First-principles data

MgCdGe<sub>2</sub>O<sub>4</sub> (Pmm2) / HSE06+D3 / unit cell volume (8 atoms) 116.1 Å³
Mo5P6 (Pm) / r2SCAN meta-GGA / unit cell volume (Z = 4) 663.1 Å³
Ca<sub>2</sub>Al<sub>2</sub>In (Immm) / r2SCAN meta-GGA / unit cell volume 259.1 Å³ / number of atoms in the cell 10
Cu<sub>2</sub>ZnAs<sub>2</sub> (P3m1) / r2SCAN+rVV10 / unit cell volume (15 atoms) 256.5 Å³ / volume per atom 17.10 Å³
MnFeP<sub>2</sub> (Cm) / PET-OMat-S (machine-learned potential) / unit cell volume (Z = 8) 371.1 Å³
rubidium fluorosilicate (Rb<sub>2</sub>SiF<sub>6</sub>) (Fm-3m) / r2SCAN meta-GGA / unit cell volume 594.0 Å³ / number of formula units Z 4 / volume per atom 16.50 Å³
AgCrBr4 (P2/m) / r2SCAN+U+rVV10 / unit cell volume (Z = 1) 158.0 Å³ / volume per atom 26.34 Å³
WFe<sub>2</sub> (Fd-3m) / r2SCAN meta-GGA / unit cell volume (24 atoms) 307.5 Å³ / volume per atom 12.81 Å³
Al<sub>4</sub>SbAs<sub>3</sub> (P3m1) / GFN1-xTB (tight binding) / unit cell volume 180.3 Å³ / number of atoms in the cell 8
In<sub>2</sub>AlGaP<sub>4</sub> (P3m1) / DFT (PBEsol) / unit cell volume 182.0 Å³ / number of formula units Z 1
BaSr<sub>3</sub>Sn<sub>4</sub>O<sub>12</sub> (Pm) / r2SCAN meta-GGA / unit cell volume 269.8 Å³ / number of atoms in the cell 20
Ti2Sn (P63/mmc) / r2SCAN+SOC / unit cell volume 108.8 Å³ / number of atoms in the cell 6
Pb3HfTi2S9 (Cmmm) / DFT (PBEsol) / unit cell volume 669.8 Å³ / number of formula units Z 2 / volume per atom 22.33 Å³
CaFe<sub>2</sub>HgAs<sub>2</sub> (P4mm) / r2SCAN meta-GGA / unit cell volume 358.0 Å³ / number of atoms in the cell 18
WRuIrCo (Pmmm) / DFT (PBEsol) / unit cell volume 52.89 Å³ / number of atoms in the cell 4 / volume per atom 13.22 Å³
CaRu2O6 (P-31m) / DFT (PBEsol) / unit cell volume (9 atoms) 111.4 Å³ / volume per atom 12.37 Å³
D019 Ti<sub>3</sub>Sn / TPSS / unit cell volume 140.9 Å³ / number of atoms in the cell 8
TiNb<sub>3</sub>V<sub>7</sub>Mo (Cm) / r2SCAN meta-GGA / unit cell volume (24 atoms) 365.3 Å³
Sc<sub>2</sub>Ni<sub>9</sub>Cu (P4/mmm) / r2SCAN meta-GGA / unit cell volume 142.1 Å³ / number of atoms in the cell 12
TiAl3-type TaGa<sub>3</sub> / PET-OMat-S (machine-learned potential) / unit cell volume 128.2 Å³ / number of atoms in the cell 8
ZrSnSSe3 (P3m1) / DFT-LDA / unit cell volume (Z = 1) 142.1 Å³
AgNbCl<sub>6</sub> (P312) / r2SCAN+rVV10 / unit cell volume (Z = 1) 207.8 Å³
Ag<sub>2</sub>Nb<sub>2</sub>WO<sub>8</sub>F<sub>2</sub> (Aem2) / r2SCAN+rVV10 / unit cell volume 732.6 Å³ / number of atoms in the cell 60 / volume per atom 12.21 Å³
SrGaAl2As (P3m1) / AM05 / unit cell volume 115.1 Å³ / number of atoms in the cell 5 / volume per atom 23.03 Å³